Calculated properties

With r²SCAN, we obtain for MnNi6Rh2 (space group C2/m, monoclinic) an elastic tensor component C44 of 144 GPa, an elastic tensor component C55 of 120 GPa, an elastic tensor component C66 of 138 GPa, an elastic tensor component C15 of -3.8 GPa, an elastic tensor component C25 of -0.7 GPa and an elastic tensor component C35 of -0.7 GPa. Calculations on NaInW2O8 (space group P2/c) with r²SCAN yield an elastic tensor component C11 of 131 GPa, an elastic tensor component C12 of 60.3 GPa, an elastic tensor component C13 of 64.8 GPa, an elastic tensor component C22 of 147 GPa, an elastic tensor component C23 of 60.5 GPa and an elastic tensor component C33 of 216 GPa. With r2SCAN+U, we obtain for Ca5Co3Si4O16 (space group P-1) an elastic tensor component C24 of 1.5 GPa, an elastic tensor component C25 of -5.8 GPa, an elastic tensor component C26 of 1.1 GPa, an elastic tensor component C34 of 1.0 GPa, an elastic tensor component C35 of 4.8 GPa and an elastic tensor component C36 of -2.0 GPa. With r²SCAN, we obtain for Sc4Pd2Cu (space group R-3m, rhombohedral) an elastic tensor component C11 of 125 GPa, an elastic tensor component C12 of 84.7 GPa, an elastic tensor component C13 of 70.9 GPa, an elastic tensor component C33 of 122 GPa, an elastic tensor component C44 of 38.2 GPa and an elastic tensor component C14 of 3.0 GPa. With r2SCAN+rVV10, we obtain for C7H5CuN6S (space group P2_1/c, monoclinic) an elastic tensor component C44 of 6.4 GPa, an elastic tensor component C55 of 17.2 GPa, an elastic tensor component C66 of 7.6 GPa, an elastic tensor component C15 of -21.1 GPa, an elastic tensor component C25 of -10.7 GPa and an elastic tensor component C35 of -4.1 GPa. With r²SCAN, we obtain for Ir2ZnAl (space group Fm-3m, cubic) an elastic tensor component C11 of 388 GPa, an elastic tensor component C12 of 173 GPa and an elastic tensor component C44 of 137 GPa. Calculations on Sr2YNi2GaO7 (space group Ima2) with r2SCAN+U yield an elastic tensor component C44 of 52.4 GPa, an elastic tensor component C55 of 37.1 GPa and an elastic tensor component C66 of 40.1 GPa. Calculations on VCrC2 (space group R-3m) with r²SCAN yield an elastic tensor component C11 of 558 GPa, an elastic tensor component C12 of 149 GPa, an elastic tensor component C13 of 157 GPa, an elastic tensor component C33 of 508 GPa, an elastic tensor component C44 of 212 GPa and an elastic tensor component C14 of 14.2 GPa. With r²SCAN, we obtain for Ca5Ge3O11 (space group P-1, triclinic) an elastic tensor component C44 of 25.2 GPa, an elastic tensor component C55 of 34.0 GPa, an elastic tensor component C66 of 46.5 GPa, an elastic tensor component C14 of -10.1 GPa, an elastic tensor component C15 of -2.6 GPa and an elastic tensor component C16 of 11.2 GPa. With r²SCAN, we obtain for Sc3ZnGa (space group Cmcm, orthorhombic) an elastic tensor component C44 of 74.6 GPa, an elastic tensor component C55 of 29.2 GPa and an elastic tensor component C66 of 74.4 GPa. Calculations on Zr5Ge3N (space group P63/mcm) with r²SCAN yield an elastic tensor component C11 of 304 GPa, an elastic tensor component C12 of 94.7 GPa, an elastic tensor component C13 of 73.4 GPa, an elastic tensor component C33 of 275 GPa and an elastic tensor component C44 of 89.3 GPa. With r²SCAN, we obtain for Pt3CuSn (space group C2/c, monoclinic) an elastic tensor component C44 of 52.6 GPa, an elastic tensor component C55 of 59.0 GPa, an elastic tensor component C66 of 60.2 GPa, an elastic tensor component C15 of 21.9 GPa, an elastic tensor component C25 of -26.9 GPa and an elastic tensor component C35 of 18.2 GPa. With r²SCAN, we obtain for CrSb2 (space group C2/c, monoclinic) an elastic tensor component C44 of 38.4 GPa, an elastic tensor component C55 of 27.7 GPa, an elastic tensor component C66 of 27.0 GPa, an elastic tensor component C15 of 1.6 GPa, an elastic tensor component C25 of -5.3 GPa and an elastic tensor component C35 of 2.6 GPa. Calculations on La6As5 (space group C2/m, monoclinic) with r2SCAN+rVV10 yield an elastic tensor component C44 of 46.2 GPa, an elastic tensor component C55 of 47.1 GPa, an elastic tensor component C66 of 34.2 GPa, an elastic tensor component C15 of -16.9 GPa, an elastic tensor component C25 of 16.1 GPa and an elastic tensor component C35 of 0.1 GPa. With r²SCAN, we obtain for YIr2Al10 (space group Cmcm, orthorhombic) an elastic tensor component C44 of 76.1 GPa, an elastic tensor component C55 of 84.1 GPa and an elastic tensor component C66 of 78.9 GPa. Calculations on Y6Ag2N (space group P21/c) with r²SCAN yield an elastic tensor component C46 of 0.6 GPa. Calculations on LiMgHgBi (space group F-43m, cubic) with r²SCAN yield an elastic tensor component C11 of 88.7 GPa, an elastic tensor component C12 of 15.9 GPa and an elastic tensor component C44 of 14.8 GPa. Calculations on Y5Sc3Se8 (space group R-3m, rhombohedral) with r²SCAN yield an elastic tensor component C11 of 133 GPa, an elastic tensor component C12 of 48.1 GPa, an elastic tensor component C13 of 72.5 GPa, an elastic tensor component C33 of 111 GPa, an elastic tensor component C44 of 66.4 GPa and an elastic tensor component C14 of -33.2 GPa. With r²SCAN, we obtain for Hf8Pd3Cu (space group P4/mmm, tetragonal) an elastic tensor component C11 of 229 GPa, an elastic tensor component C12 of 77.2 GPa, an elastic tensor component C13 of 121 GPa, an elastic tensor component C33 of 157 GPa, an elastic tensor component C44 of 73.6 GPa and an elastic tensor component C66 of 57.1 GPa. Calculations on Ca2CuGe (space group P2_1/m, monoclinic) with r²SCAN yield an elastic tensor component C44 of 31.5 GPa, an elastic tensor component C55 of 22.8 GPa, an elastic tensor component C66 of 29.1 GPa, an elastic tensor component C15 of 5.4 GPa, an elastic tensor component C25 of -0.6 GPa and an elastic tensor component C35 of -4.3 GPa. With r²SCAN, we obtain for Cu2O (space group P2_1/m, monoclinic) an elastic tensor component C11 of 49.6 GPa, an elastic tensor component C12 of 47.3 GPa, an elastic tensor component C13 of 57.4 GPa, an elastic tensor component C22 of 164 GPa, an elastic tensor component C23 of 76.7 GPa and an elastic tensor component C33 of 127 GPa. With r2SCAN+rVV10, we obtain for PtC10N2H8Cl4 (space group P-1, triclinic) an elastic tensor component C24 of 0.9 GPa, an elastic tensor component C25 of -4.5 GPa, an elastic tensor component C26 of -5.7 GPa, an elastic tensor component C34 of 4.9 GPa, an elastic tensor component C35 of -0.3 GPa and an elastic tensor component C36 of 1.8 GPa. With r²SCAN, we obtain for LaYCo4 (space group Pmmm) an elastic tensor component C11 of 173 GPa, an elastic tensor component C12 of 46.4 GPa, an elastic tensor component C13 of 100 GPa, an elastic tensor component C22 of 144 GPa, an elastic tensor component C23 of 46.9 GPa and an elastic tensor component C33 of 174 GPa. Calculations on HfSnO4 (space group I-4m2, tetragonal) with r²SCAN yield an elastic tensor component C11 of 339 GPa, an elastic tensor component C12 of 99.1 GPa, an elastic tensor component C13 of 139 GPa, an elastic tensor component C33 of 235 GPa, an elastic tensor component C44 of 29.7 GPa and an elastic tensor component C66 of 40.0 GPa.